DFT results

DFT-r2SCAN predicts that EuYPd2 (Amm2) has a calculated E_gap of 0.00 eV. DFT-HSE06 predicts that HfSbS (C2/m) has a calculated E_gap of 0.00 eV. r2SCAN+rVV10 gives HgSeCl (P-1) a calculated E_gap of 0.82 eV. DFT-HSE06 predicts that YP5 (P21/m) has a calculated E_gap of 0.70 eV. HSEsol gives the (001) face of WPd12 (Im-3) (thickness t = 3.7 Å) a calculated E_gap of 0.00 eV. DFT (LDA) gives AgAsSe (Pnma) a calculated E_gap of 0.00 eV. DFT-r2SCAN gives Ca4RhP (P4/mmm) a calculated E_gap of 0.00 eV. DFT-HSE06 predicts that PdZr3S6 (R-3) has a calculated E_gap of 0.00 eV.